Computed values

At the r2SCAN level, SrAu2SnS4 (C2221, #20) shows a hydrogenic donor ionization energy ED of 27.1 meV, a donor Bohr radius of 16.5 Å and a total (electronic + ionic) dielectric constant ε0 for screening of a point charge of 16.8.
According to r2SCAN, Ti5VZn2 (I4/mmm, #139) has a magnetic moment on the vanadium atom of -1.70 Bohr magnetons.